lithium lead bromide (LiPbBr3) (R-3, No. 148) by r2SCAN+rVV10 => total magnetic moment 0.00 μB/formula unit
Cd2Cr3RhTe8 (C2/c) by r2SCAN => net moment per formula unit 9.00 μB
S4 Se5 Ta21 (P4, No. 75) by r2SCAN+rVV10 => total magnetic moment per formula unit 0.00 μB
Bi1 Mn1 O6 Sb1 Sr1 (Pc, No. 7) by r2SCAN+U => total magnetic moment 0.00 μB per formula unit
Rb6MnInO6 (P21) by r2SCAN+U (remark: the magnetic order is undecided) => magnetic moment per formula unit 4.00 μB
K2 O4 Te1 (Fd-3m, No. 227) by r2SCAN => net moment 0.00 μB/formula unit
MnS3 (R-3) by PBE => total magnetic moment 0.00 μB/formula unit
filled skutterudite CaFe4Sb12 by RPBE (remark: other calculations of this phase find no net moment) => magnetic moment 1.92 μB/formula unit
SrCrF5 (P21/c) by r2SCAN+U => magnetic moment 0.00 μB per formula unit
Mo-Fe-Co-Ni compound MoFeCoNi (I-4m2, No. 119) by r2SCAN => total magnetization 3.0 μB per formula unit
Ta-Cr-Ti-Mn compound Ta2CrTiMn2 (C2/m, No. 12) by PBEsol (remark: another spin order may be lower) => magnetic moment 0.78 μB per formula unit
lithium vanadium fluoride (LiVF3) (R-3, No. 148) by mBJ => magnetic moment per formula unit 0.00 μB
hexagonal LiZnSb by r2SCAN => magnetic moment 0.00 μB per formula unit
Co2P2O7 (C2/m) by PBEsol+SOC (remark: other calculations of this phase find no net moment) => magnetic moment 5.99 μB/formula unit
NiBe (Pm-3m) by r2SCAN => magnetic moment 0.00 μB per formula unit
Mn2Ru3Pt2Ni3 (P4/mmm) by LDA (remark: another spin order may be lower) => total magnetic moment per formula unit 4.97 Bohr magnetons
uranium iron iridium phosphide (U2Fe3IrP4) (P-4m2, No. 115) by r2SCAN => magnetic moment per formula unit 0.00 μB
Na-Li-Au compound NaLi6Au5 (Immm, No. 71) by r2SCAN => total spin moment 0.00 μB per formula unit
francium cesium palladium bromide (FrCsPdBr4) (Aea2, No. 41) by r2SCAN+rVV10 => magnetic moment per formula unit 0.00 μB
YBiOSe2 (P4/nmm) by r2SCAN+D4 => net moment per formula unit 0.00 μB
Ce1 F1 Se1 (P4/nmm, No. 129) by PBEsol (remark: other calculations of this phase find no net moment) => magnetic moment per formula unit 0.95 μB
thallium chromium chloride (Tl3CrCl5) (P4/mbm, No. 127) by r2SCAN+U+rVV10 => magnetic moment 0.00 μB/formula unit
CoBr2 (Pnnm) by r2SCAN+U+rVV10 => total magnetic moment per formula unit 0.00 μB
Br1 Cs1 Hg1 O1 (Pnma, No. 62) by r2SCAN+rVV10 => magnetic moment 0.00 μB/formula unit
Mo1 S2 Se2 V1 (P3m1, No. 156) by rVV10 (remark: another spin order may be lower) => magnetic moment 0.87 μB/formula unit
Ba1 Se2 Te1 (P-42_1m, No. 113) by r2SCAN+rVV10 => total spin moment 0.00 μB per formula unit
Bi1 Ga1 O6 Te1 (P312, No. 149) by r2SCAN => total magnetic moment 0.00 μB/formula unit
B1 C3 Y1 (Pmc2_1, No. 26) by PBE => total magnetic moment 0.00 μB per formula unit
Y5CoAg4 (P4/mmm) by r2SCAN (remark: other calculations of this phase find no net moment) => total magnetic moment 0.95 μB per formula unit
magnesium zinc arsenide (Mg2ZnAs2) (P3m1, No. 156) by r2SCAN => total spin moment per formula unit 0.00 μB
Ti-Pt-Al compound TiPtAl (P6_3/mmc, No. 194) by r2SCAN => magnetic moment per formula unit 0.00 μB
Bi1 I1 Nd1 O4 Sb1 (I4/mmm, No. 139) by HSE06 (remark: another spin order may be lower) => total magnetic moment 3.00 μB/formula unit